Calculated properties

r²SCAN+U gives CuMoF5 (space group No. 2) a net magnetic moment of 2.00 μB/formula unit.
r²SCAN+rVV10 predicts that ZrV2TaN4 (space group No. 10) (remark: another spin order may be lower) has a net magnetic moment of 3.68 μB/formula unit.
PBEsol+SOC predicts that LiTmNiSn (space group F-43m) (remark: another spin order may be lower) has a net magnetic moment of 1.45 μB/formula unit.
r2SCAN predicts that Co2Ni8Ge (space group No. 12) has a net magnetic moment of 8.26 μB/formula unit.
r2SCAN predicts that NbCo7P24 (space group No. 148) has a net magnetic moment of 0.00 μB/formula unit.
mBEEF gives ZnRhCo2C (space group P4/mmm) (remark: another spin order may be lower) a net magnetic moment of 1.21 μB/formula unit.
r2SCAN gives NiCd3O4 (space group No. 47) a net magnetic moment of 0.00 μB/formula unit.
PBEsol predicts that ScIrFeGa (space group No. 216) (remark: another spin order may be lower) has a net magnetic moment of 0.83 μB/formula unit.
r²SCAN+rVV10 predicts that Cs4SnSeCl4 (space group No. 12) has a net magnetic moment of 0.00 μB/formula unit.
r2SCAN predicts that Mn3NiSe6 (space group No. 148) (remark: doubtful; another spin order may be lower) has a net magnetic moment of 9.05 μB/formula unit.
r²SCAN+rVV10 gives La7Mo7O30 (space group No. 148) (remark: the magnetic order is undecided) a net magnetic moment of 3.00 μB/formula unit.
r2SCAN gives KZnF3 (space group No. 194) a net magnetic moment of 0.00 μB/formula unit.